First-principles data

[GGA-PBEsol] tetragonal Sc4Sb2PSe [P4/mmm]: volume of the unit cell = 174.1 Å³, number of formula units Z = 1
[r²SCAN] rhombohedral V6Zn7 [R-3m]: volume of the unit cell (hexagonal axes, 39 atoms) = 535.9 Å³
[GGA-PBEsol] monoclinic Mg4Y3Cu2 [C2/m]: volume of the unit cell = 414.1 Å³, number of formula units Z = 2
[r²SCAN] orthorhombic MnMo2O4 [Ima2]: volume of the unit cell = 309.7 Å³, number of formula units Z = 4
[r²SCAN+rVV10] orthorhombic (NH4)2MoS4 [Pnma]: volume of the unit cell (60 atoms) = 800.4 Å³
[HSE06+D3] monoclinic C6H6N2O4S [Cc]: volume of the unit cell (76 atoms) = 770.3 Å³, volume per atom = 10.14 Å³
[GGA-PBEsol] tetragonal TlInTe5 [I-4]: volume of the unit cell (14 atoms) = 464.8 Å³
[SCAN] CsNa2As [Fm-3m]: volume of the unit cell = 456.5 Å³, number of formula units Z = 4